Computed values

With Boltzmann equation in r2SCAN+rVV10, we obtain for Li$_{5}$YS$_{4}$ [C2/m, monoclinic] (temperature: 300) a mean lattice thermal conductivity in r2SCAN with dispersion forces at 300 K of 2.04 W/(m K), a lattice thermal conductivity in its worst direction at 300 K by the Boltzmann equation in r2SCAN of 1.67 W/(m K), a ratio of the best direction's lattice thermal conductivity to the worst's at 300 K by the Boltzmann equation in r2SCAN of 1.42, a mean width of the phonons, as a share of their frequency, at 300 K by the Boltzmann equation in r2SCAN of 6.91 % and a share of the lattice thermal conductivity that is tunnelling between modes at 300 K by the Boltzmann equation in r2SCAN of 15.17 %.